Simulation summary

1. MgCdTe2 (P3m1): HSE06 with spin–orbit coupling a-axis electrical conductivity per relaxation time σ/τ of the undoped material at 900 K 0.0012 ×10¹⁸ per Ω m s, c-axis electrical conductivity per relaxation time σ/τ of the undoped material at 900 K 0.00088 ×10¹⁸ per Ω m s
2. orthorhombic LaAsTe (Pnma): r²SCAN with spin–orbit coupling (remark: The undoped crystal's own electrons and holes change the coefficient by 10 μV/K or more up to 10¹⁸ per cm³ at 300 K, up to 10¹⁹ at 600 K and up to 10²⁰ at 900 K, and the second set's often at heavier doping and lower temperature too. Those values hang on the gap, and on giving electrons and holes the same relaxation time. r2SCAN usually makes a gap too narrow. HSE06 gives these bands a gap of 0.39 eV) c-axis electrical conductivity per relaxation time σ/τ of the undoped material at 300 K 0.025 ×10¹⁸ per Ω m s, c-axis electrical conductivity per relaxation time σ/τ of the undoped material at 600 K 0.45 ×10¹⁸ per Ω m s, c-axis electrical conductivity per relaxation time σ/τ of the undoped material at 900 K 1.4 ×10¹⁸ per Ω m s
3. rhombohedral ZnHgSeS (R3m): HSE06 with spin–orbit coupling intrinsic σ/τ at 900 K 0.0035 ×10¹⁸ per Ω m s
4. tetragonal PdO (P4₂/mmc): r²SCAN with spin–orbit coupling (remark: The undoped crystal's own electrons and holes change the coefficient by 10 μV/K or more up to 10²¹ per cm³ at 300 K, up to 10²¹ at 600 K and up to 10²¹ at 900 K, and the second set's often at heavier doping and lower temperature too. Those values hang on the overlap, and on giving electrons and holes the same relaxation time. r2SCAN can close a real gap) intrinsic σ/τ at 300 K 34 ×10¹⁸ per Ω m s, intrinsic σ/τ at 600 K 43 ×10¹⁸ per Ω m s, intrinsic σ/τ at 900 K 53 ×10¹⁸ per Ω m s
5. eta-Ta2N3 (Pnma): r²SCAN with spin–orbit coupling (remark: The undoped crystal's own electrons and holes change the coefficient by 10 μV/K or more up to 10²¹ per cm³ at 300 K, up to 10²¹ at 600 K and up to 10²¹ at 900 K, and the second set's often at heavier doping and lower temperature too. Those values hang on the overlap, and on giving electrons and holes the same relaxation time. r2SCAN can close a real gap. HSE06 gives these bands no gap) c-axis electrical conductivity per relaxation time σ/τ of the undoped material at 300 K 57 ×10¹⁸ per Ω m s, c-axis electrical conductivity per relaxation time σ/τ of the undoped material at 600 K 60 ×10¹⁸ per Ω m s, c-axis electrical conductivity per relaxation time σ/τ of the undoped material at 900 K 64 ×10¹⁸ per Ω m s
6. rhombohedral AgAsSe₂ (R3̄m): HSE06 with spin–orbit coupling a-axis electrical conductivity per relaxation time σ/τ of the undoped material at 300 K 0.0049 ×10¹⁸ per Ω m s, a-axis electrical conductivity per relaxation time σ/τ of the undoped material at 600 K 0.65 ×10¹⁸ per Ω m s, a-axis electrical conductivity per relaxation time σ/τ of the undoped material at 900 K 4.5 ×10¹⁸ per Ω m s, c-axis electrical conductivity per relaxation time σ/τ of the undoped material at 300 K 0.0025 ×10¹⁸ per Ω m s, c-axis electrical conductivity per relaxation time σ/τ of the undoped material at 600 K 0.38 ×10¹⁸ per Ω m s, c-axis electrical conductivity per relaxation time σ/τ of the undoped material at 900 K 2.8 ×10¹⁸ per Ω m s
7. hexagonal indium molybdenum telluride InMo₃Te₃ (P6₃/m): r²SCAN with spin–orbit coupling (remark: The undoped crystal's own electrons and holes change the coefficient by 10 μV/K or more up to 10²⁰ per cm³ at 300 K, up to 10²⁰ at 600 K and up to 10²⁰ at 900 K, and the second set's often at heavier doping and lower temperature too. Those values, of which some even have their sign reversed, hang on the overlap, and on giving electrons and holes the same relaxation time. r2SCAN can close a real gap) intrinsic σ/τ at 300 K 46 ×10¹⁸ per Ω m s, intrinsic σ/τ at 600 K 50 ×10¹⁸ per Ω m s, intrinsic σ/τ at 900 K 50 ×10¹⁸ per Ω m s
8. Sc₂ZnS₄ thiospinel: HSE06 with spin–orbit coupling intrinsic σ/τ at 900 K 0.00042 ×10¹⁸ per Ω m s
9. monoclinic yttrium magnesium telluride Y₂MgTe₄ (C2/m): HSE06 with spin–orbit coupling undoped electrical conductivity over relaxation time along the best-conducting direction at 600 K 4.1e-05 ×10¹⁸ per Ω m s, undoped electrical conductivity over relaxation time along the best-conducting direction at 900 K 0.0055 ×10¹⁸ per Ω m s, σ2/τ (undoped, 600 K) 3.3e-05 ×10¹⁸ per Ω m s, σ2/τ (undoped, 900 K) 0.0039 ×10¹⁸ per Ω m s, σ3/τ (undoped, 600 K) 2.1e-05 ×10¹⁸ per Ω m s, σ3/τ (undoped, 900 K) 0.0023 ×10¹⁸ per Ω m s
10. monoclinic In₃AsSe₃ (Cm): HSE06 with spin–orbit coupling intrinsic σ/τ at 600 K 0.00098 ×10¹⁸ per Ω m s, intrinsic σ/τ at 900 K 0.030 ×10¹⁸ per Ω m s
11. monoclinic niobium oxide Nb₂O₃ (C2/c): HSE06 with spin–orbit coupling undoped electrical conductivity over relaxation time along the best-conducting direction at 300 K 150 ×10¹⁸ per Ω m s, undoped electrical conductivity over relaxation time along the best-conducting direction at 600 K 150 ×10¹⁸ per Ω m s, undoped electrical conductivity over relaxation time along the best-conducting direction at 900 K 150 ×10¹⁸ per Ω m s, σ2/τ (undoped, 300 K) 35 ×10¹⁸ per Ω m s, σ2/τ (undoped, 600 K) 36 ×10¹⁸ per Ω m s, σ2/τ (undoped, 900 K) 36 ×10¹⁸ per Ω m s
12. Bi4Te3Se3 (Cm): HSE06 with spin–orbit coupling undoped electrical conductivity over relaxation time along the best-conducting direction at 300 K 0.051 ×10¹⁸ per Ω m s, undoped electrical conductivity over relaxation time along the best-conducting direction at 600 K 1.1 ×10¹⁸ per Ω m s, undoped electrical conductivity over relaxation time along the best-conducting direction at 900 K 3.7 ×10¹⁸ per Ω m s, σ2/τ (undoped, 300 K) 0.046 ×10¹⁸ per Ω m s, σ2/τ (undoped, 600 K) 1.0 ×10¹⁸ per Ω m s, σ2/τ (undoped, 900 K) 3.5 ×10¹⁸ per Ω m s
13. orthorhombic ruthenium bromide RuBr₃ (Pmmn): r²SCAN with spin–orbit coupling (remark: The undoped crystal's own electrons and holes change the coefficient by 10 μV/K or more up to 10²⁰ per cm³ at 300 K, up to 10²¹ at 600 K and up to 10²¹ at 900 K, and the second set's often at heavier doping and lower temperature too. Those values, of which some even have their sign reversed, hang on the gap, and on giving electrons and holes the same relaxation time. r2SCAN usually makes a gap too narrow. HSE06 gives these bands a gap of 1.11 eV; The holes are so heavy that they may hop rather than move in bands, which the calculation assumes) c-axis electrical conductivity per relaxation time σ/τ of the undoped material at 300 K 0.27 ×10¹⁸ per Ω m s, c-axis electrical conductivity per relaxation time σ/τ of the undoped material at 600 K 2.0 ×10¹⁸ per Ω m s, c-axis electrical conductivity per relaxation time σ/τ of the undoped material at 900 K 3.6 ×10¹⁸ per Ω m s
14. orthorhombic AgPSe (Pnma): r²SCAN with spin–orbit coupling (remark: The undoped crystal's own electrons and holes change the coefficient by 10 μV/K or more up to 10²⁰ per cm³ at 300 K, up to 10²⁰ at 600 K and up to 10²¹ at 900 K, and the second set's often at heavier doping and lower temperature too. Those values, of which some even have their sign reversed, hang on the overlap, and on giving electrons and holes the same relaxation time. r2SCAN can close a real gap) intrinsic σ/τ at 300 K 25 ×10¹⁸ per Ω m s, intrinsic σ/τ at 600 K 31 ×10¹⁸ per Ω m s, intrinsic σ/τ at 900 K 37 ×10¹⁸ per Ω m s
15. monoclinic TeSe₂ (C2): r²SCAN with spin–orbit coupling (remark: The undoped crystal's own electrons and holes change the coefficient by 10 μV/K or more up to 10¹⁹ per cm³ at 900 K, and the second set's often at heavier doping and lower temperature too. Those values hang on the gap, and on giving electrons and holes the same relaxation time. r2SCAN usually makes a gap too narrow. HSE06 gives these bands a gap of 1.05 eV) undoped electrical conductivity over relaxation time along the best-conducting direction at 600 K 0.016 ×10¹⁸ per Ω m s, undoped electrical conductivity over relaxation time along the best-conducting direction at 900 K 0.30 ×10¹⁸ per Ω m s, σ2/τ (undoped, 600 K) 0.0075 ×10¹⁸ per Ω m s, σ2/τ (undoped, 900 K) 0.14 ×10¹⁸ per Ω m s, σ3/τ (undoped, 600 K) 0.0064 ×10¹⁸ per Ω m s, σ3/τ (undoped, 900 K) 0.12 ×10¹⁸ per Ω m s
16. trigonal SnAs₄Te₇ (P3̄m1): HSE06 with spin–orbit coupling a-axis electrical conductivity per relaxation time σ/τ of the undoped material at 300 K 0.22 ×10¹⁸ per Ω m s, a-axis electrical conductivity per relaxation time σ/τ of the undoped material at 600 K 1.8 ×10¹⁸ per Ω m s, a-axis electrical conductivity per relaxation time σ/τ of the undoped material at 900 K 4.2 ×10¹⁸ per Ω m s
17. orthorhombic titanium palladium silicide TiPdSi (Pnma): r²SCAN with spin–orbit coupling (remark: The undoped crystal's own electrons and holes change the coefficient by 10 μV/K or more up to 10²¹ per cm³ at 300 K, up to 10²¹ at 600 K and up to 10²¹ at 900 K, and the second set's often at heavier doping and lower temperature too. Those values hang on the overlap, and on giving electrons and holes the same relaxation time. HSE06 gives these bands no gap) a-axis electrical conductivity per relaxation time σ/τ of the undoped material at 300 K 18 ×10¹⁸ per Ω m s, a-axis electrical conductivity per relaxation time σ/τ of the undoped material at 600 K 24 ×10¹⁸ per Ω m s, a-axis electrical conductivity per relaxation time σ/τ of the undoped material at 900 K 32 ×10¹⁸ per Ω m s, conductivity-to-relaxation-time ratio (undoped, b direction, 300 K) 27 ×10¹⁸ per Ω m s, conductivity-to-relaxation-time ratio (undoped, b direction, 600 K) 34 ×10¹⁸ per Ω m s, conductivity-to-relaxation-time ratio (undoped, b direction, 900 K) 42 ×10¹⁸ per Ω m s
18. SnTe2S6 (C2/m): r²SCAN with spin–orbit coupling (remark: The undoped crystal's own electrons and holes change the coefficient by 10 μV/K or more up to 10¹⁸ per cm³ at 600 K and up to 10¹⁹ at 900 K, and the second set's often at heavier doping and lower temperature too. Those values hang on the gap, and on giving electrons and holes the same relaxation time. r2SCAN usually makes a gap too narrow. HSE06 gives these bands a gap of 1.13 eV) intrinsic σ/τ at 600 K 0.0042 ×10¹⁸ per Ω m s, intrinsic σ/τ at 900 K 0.10 ×10¹⁸ per Ω m s
19. trigonal SnAs₄Se₇ (P3̄m1): r²SCAN with spin–orbit coupling (remark: The undoped crystal's own electrons and holes change the coefficient by 10 μV/K or more up to 10¹⁸ per cm³ at 300 K, up to 10¹⁹ at 600 K and up to 10²⁰ at 900 K, and the second set's often at heavier doping and lower temperature too. Those values, of which some even have their sign reversed, hang on the gap, and on giving electrons and holes the same relaxation time. r2SCAN usually makes a gap too narrow. HSE06 gives these bands a gap of 0.42 eV) a-axis electrical conductivity per relaxation time σ/τ of the undoped material at 300 K 0.013 ×10¹⁸ per Ω m s, a-axis electrical conductivity per relaxation time σ/τ of the undoped material at 600 K 0.48 ×10¹⁸ per Ω m s, a-axis electrical conductivity per relaxation time σ/τ of the undoped material at 900 K 1.8 ×10¹⁸ per Ω m s
20. tetragonal calcium tin sulfide CaSn₂S₃ (I4/mmm): HSE06 with spin–orbit coupling a-axis electrical conductivity per relaxation time σ/τ of the undoped material at 300 K 0.00081 ×10¹⁸ per Ω m s, a-axis electrical conductivity per relaxation time σ/τ of the undoped material at 600 K 0.18 ×10¹⁸ per Ω m s, a-axis electrical conductivity per relaxation time σ/τ of the undoped material at 900 K 1.4 ×10¹⁸ per Ω m s, c-axis electrical conductivity per relaxation time σ/τ of the undoped material at 300 K 6.1e-05 ×10¹⁸ per Ω m s, c-axis electrical conductivity per relaxation time σ/τ of the undoped material at 600 K 0.012 ×10¹⁸ per Ω m s, c-axis electrical conductivity per relaxation time σ/τ of the undoped material at 900 K 0.079 ×10¹⁸ per Ω m s
21. BiInTe3 (P21/m): HSE06 with spin–orbit coupling σ3/τ (undoped, 300 K) 0.0028 ×10¹⁸ per Ω m s, σ3/τ (undoped, 600 K) 0.058 ×10¹⁸ per Ω m s, σ3/τ (undoped, 900 K) 0.16 ×10¹⁸ per Ω m s
22. LaCuTeS (P21/c): r²SCAN with spin–orbit coupling (remark: The undoped crystal's own electrons and holes change the coefficient by 10 μV/K or more up to 10¹⁸ per cm³ at 600 K and up to 10¹⁹ at 900 K, and the second set's often at heavier doping and lower temperature too. Those values hang on the gap, and on giving electrons and holes the same relaxation time. r2SCAN usually makes a gap too narrow. HSE06 gives these bands a gap of 0.87 eV) undoped electrical conductivity over relaxation time along the best-conducting direction at 300 K 6e-05 ×10¹⁸ per Ω m s, undoped electrical conductivity over relaxation time along the best-conducting direction at 600 K 0.029 ×10¹⁸ per Ω m s, undoped electrical conductivity over relaxation time along the best-conducting direction at 900 K 0.29 ×10¹⁸ per Ω m s, σ2/τ (undoped, 300 K) 3.2e-05 ×10¹⁸ per Ω m s, σ2/τ (undoped, 600 K) 0.017 ×10¹⁸ per Ω m s, σ2/τ (undoped, 900 K) 0.18 ×10¹⁸ per Ω m s
23. orthorhombic strontium indium arsenide SrInAs (Pnma): r²SCAN with spin–orbit coupling (remark: The undoped crystal's own electrons and holes change the coefficient by 10 μV/K or more up to 10²⁰ per cm³ at 300 K, up to 10²⁰ at 600 K and up to 10²⁰ at 900 K, and the second set's often at heavier doping and lower temperature too. Those values, of which some even have their sign reversed, hang on the overlap, and on giving electrons and holes the same relaxation time. r2SCAN can close a real gap. HSE06 gives these bands no gap) a-axis electrical conductivity per relaxation time σ/τ of the undoped material at 300 K 20 ×10¹⁸ per Ω m s, a-axis electrical conductivity per relaxation time σ/τ of the undoped material at 600 K 22 ×10¹⁸ per Ω m s, a-axis electrical conductivity per relaxation time σ/τ of the undoped material at 900 K 25 ×10¹⁸ per Ω m s, conductivity-to-relaxation-time ratio (undoped, b direction, 300 K) 58 ×10¹⁸ per Ω m s, conductivity-to-relaxation-time ratio (undoped, b direction, 600 K) 65 ×10¹⁸ per Ω m s, conductivity-to-relaxation-time ratio (undoped, b direction, 900 K) 76 ×10¹⁸ per Ω m s
24. monoclinic strontium platinum phosphide SrPt₄P₆ (C2/c): r²SCAN with spin–orbit coupling (remark: The undoped crystal's own electrons and holes change the coefficient by 10 μV/K or more up to 10¹⁸ per cm³ at 600 K and up to 10¹⁹ at 900 K, and the second set's often at heavier doping and lower temperature too. Those values, of which some even have their sign reversed, hang on the gap, and on giving electrons and holes the same relaxation time. r2SCAN usually makes a gap too narrow. HSE06 gives these bands a gap of 0.84 eV) σ3/τ (undoped, 300 K) 4e-05 ×10¹⁸ per Ω m s, σ3/τ (undoped, 600 K) 0.029 ×10¹⁸ per Ω m s, σ3/τ (undoped, 900 K) 0.34 ×10¹⁸ per Ω m s